DFT results

At the DFT-r2SCAN level, Cs₄NaAg₃F₁₂ (No. 139) shows a conduction-band effective mass parallel to the ab plane of 5.3 m0 and an electron effective mass me* along the c direction of 0.60 m0.

According to GFN1-xTB (tight binding), InGa4AlN6 (P3m1) has a lowest Γ-point phonon frequency excluding acoustic modes (imaginary reported as negative) of 45.05 1/cm.